First-principles data

| formula | symmetry | method | result |
|---|---|---|---|
| Mg3Ag2Zn2P4 | P-3m1 | r²SCAN | absorptance averaged over the solar spectrum in the opaque limit 62 %; visible light transmittance of a 10 nm film 33 %; energy width ΔE of the hyperbolic window 0.10 eV; average interband ε₂ between 800 and 2500 nm 2.1 |
| BiRhSb | P2<sub>1</sub>/c, no. 14 | r²SCAN | absorptance averaged over the solar spectrum in the opaque limit 45 %; visible light transmittance of a 10 nm film 15 %; energy width ΔE of the hyperbolic window 0.00 eV; average interband ε₂ between 800 and 2500 nm 29 |
| SnCa<sub>2</sub>SrO | P4/mmm, no. 123 | r²SCAN | absorptance averaged over the solar spectrum in the opaque limit 65 %; visible light transmittance of a 10 nm film 43 %; energy width ΔE of the hyperbolic window 0.00 eV; average interband ε₂ between 800 and 2500 nm 7.0 |
| AlCaAs | Pnma, no. 62 | r²SCAN | absorptance averaged over the solar spectrum in the opaque limit 61 %; visible light transmittance of a 10 nm film 33 %; energy width ΔE of the hyperbolic window 0.07 eV; average interband ε₂ between 800 and 2500 nm 6.6 |
| U<sub>2</sub>CeO<sub>6</sub> | Immm, no. 71 | r2SCAN+U | absorptance averaged over the solar spectrum in the opaque limit 83 %; visible light transmittance of a 10 nm film 88 %; average interband ε₂ between 800 and 2500 nm 2.0 |